Computed values

Formula; Symmetry; Case; Functional; Formation energy at the VBM for charge state +1 [eV]; Formation energy at the VBM for charge state 0 [eV]
bismuth copper oxide (BiCuO₂); P2₁/m; Mg on the Cu site, under the most favorable growth conditions for the defect; r2SCAN+rVV10 with HSE06 band edges; 0.49; 2.31